Simulation summary

* ordered In0.25Al0.75N (space group P3m1), +2.4% biaxial strain parallel to (0001): PBEsol on HSE06 bands with spin–orbit coupling electron mobility averaged over all directions at room temperature 536.7 cm² V⁻¹ s⁻¹, 300 K electron mobility averaged within the strain plane 594.1 cm² V⁻¹ s⁻¹, electron mobility μ⊥ (perpendicular to the strained plane, T = 300 K) 421.8 cm² V⁻¹ s⁻¹, p-type carrier mobility at room temperature (orientational average) 22.25 cm² V⁻¹ s⁻¹, mean μp within the strained plane at room temperature 33.35 cm² V⁻¹ s⁻¹, μh (300 K, perpendicular to the strained plane) 0.040 cm² V⁻¹ s⁻¹
* Al3P2As (space group P3m1): PBEsol on HSE06 bands with spin–orbit coupling electron mobility averaged over all directions at room temperature 496.6 cm² V⁻¹ s⁻¹, μn (⊥ c, T = 300 K) 500.4 cm² V⁻¹ s⁻¹, electron mobility (∥ c, 300 K) 489.0 cm² V⁻¹ s⁻¹, p-type carrier mobility at room temperature (orientational average) 147.7 cm² V⁻¹ s⁻¹, basal-plane hole mobility at room temperature 210.2 cm² V⁻¹ s⁻¹, hole mobility along the c axis at room temperature 22.66 cm² V⁻¹ s⁻¹